Simulation summary

With r²SCAN+rVV10, we obtain for Cd2GeSiAs4 in I-4 a theoretical band gap E_g of 0.65 eV.